* Bi₂Au₃Sb (Cmcm, #63): r2SCAN+rVV10 unit cell volume 588.5 Å³, number of formula units Z 4, volume per atom 24.52 Å³
* Li2OsBr6 (P-31m): r2SCAN+rVV10 unit cell volume 226.3 Å³, number of formula units Z 1
* BaK₂SbH (P4/mmm, #123): r2SCAN+rVV10 unit cell volume (Z = 1) 153.2 Å³
* VIn₂AsSe₆ (P1, #1): r2SCAN+rVV10 unit cell volume 1090 Å³, number of formula units Z 4
* GaAlS₂Te (P4₃, #78): PET-MAD-S 1.6 (machine-learned potential) unit cell volume 516.7 Å³, number of atoms in the cell 20, volume per atom 25.84 Å³
* LuI3 (P63/m): HSE06+D3 unit cell volume (8 atoms) 373.9 Å³
* Nb3Co2Si (Fd-3m): r2SCAN unit cell volume (Z = 16) 1383 Å³
* URbSe₂ (P6₃/mmc, #194): r2SCAN+rVV10 unit cell volume 253.8 Å³, number of formula units Z 2